Calculations on the Cs₃HgBr₅(001) surface [Pnma] (top layer Br, then Cs) with r2SCAN+rVV10 yield an out-of-plane displacement of outer bromine atoms (positive away from the slab centre) of -0.04 angstrom. Calculations on the (0001) surface of AlSiSe3 [P-31m] (ending in 3 Se over Si) with r2SCAN+rVV10 yield an out-of-plane displacement of outer selenium atoms (positive away from the slab centre) of 0.00 angstrom. With DFT (r2SCAN), we obtain for the CuAuAl₄(001) surface [P4/mmm] (top layer half a plane of Au, then 2 Al) an out-of-plane displacement of outer gold atoms (positive away from the slab centre) of -0.37 angstrom. Calculations on the (001) surface of La2Zn2O5 [Pnma] (ending in 2 O over O) with DFT (r2SCAN) yield an out-of-plane displacement of outer oxygen atoms (positive away from the slab centre) of -0.20 angstrom. With r2SCAN+rVV10, we obtain for the (241) surface of CsCdAuS2 [Cmme] (ending in S over Cs) an out-of-plane displacement of outer sulfur atoms (positive away from the slab centre) of -0.16 angstrom. With DFT (r2SCAN), we obtain for the (010) surface of CrSnO4 [P21/c] (ending in O over O and CrSn) an out-of-plane displacement of outer oxygen atoms (positive away from the slab centre) of 0.01 angstrom. Calculations on the (0001) surface of GdTi6Sn4 [R-3m] (ending in Sn over 3 Ti) with DFT (r2SCAN) yield an out-of-plane displacement of outer tin atoms (positive away from the slab centre) of 0.16 angstrom. With DFT (r2SCAN), we obtain for the MoSb₂O₆(1-10) surface [P-1] (top layer O, then MoSb₂, O and 2 O) an out-of-plane displacement of outer oxygen atoms (positive away from the slab centre) of 0.30 angstrom. With DFT (r2SCAN), we obtain for the CaIrGe₃(100) surface [I4mm] (top layer CaIrGe₃, then CaIrGe₃) an out-of-plane displacement of outer iridium atoms (positive away from the slab centre) of -0.17 angstrom and an out-of-plane displacement of outer calcium atoms (positive away from the slab centre) of -0.31 angstrom. Calculations on the (20-1) surface of YSc2Te4 [C2/m] (ending in Te over Sc) with r2SCAN+rVV10 yield an out-of-plane displacement of outer tellurium atoms (positive away from the slab centre) of 0.05 angstrom. Calculations on the MgCu2-type lanthanum dialuminide(100) surface (top layer half a plane of Al, then La) with DFT (r2SCAN) yield an out-of-plane displacement of outer aluminum atoms (positive away from the slab centre) of -0.31 angstrom. With r2SCAN+U+rVV10, we obtain for the (310) face of CrF₄ (chromium tetrafluoride) [C2/c] (top layer F, then F and 2 F) an out-of-plane displacement of outer fluorine atoms (positive away from the slab centre) of 0.35 angstrom. Calculations on the AuAlTe₂(010) surface [Ibam] (top layer Te, then AuAl) with r2SCAN+rVV10 yield an out-of-plane displacement of outer tellurium atoms (positive away from the slab centre) of 0.03 angstrom. Calculations on the Sc₆InS₃(10-2) surface [P2₁/m] (top layer S, then Sc) with DFT (r2SCAN) yield an out-of-plane displacement of outer sulfur atoms (positive away from the slab centre) of 0.19 angstrom. With r2SCAN+rVV10, we obtain for the C₇H₆NNaO₃S₂(001) surface [P2₁2₁2₁] (top layer H, then CH) an out-of-plane displacement of outer hydrogen atoms (positive away from the slab centre) of 0.05 angstrom. With DFT (r2SCAN), we obtain for the (010) face of C5A3 (pentacalcium trialuminate) (top layer 2 O (out of CaO₂), then half a plane of Al₂O₂, Ca (out of CaO₂) and 2 O) an out-of-plane displacement of outer oxygen atoms (positive away from the slab centre) of -0.28 angstrom.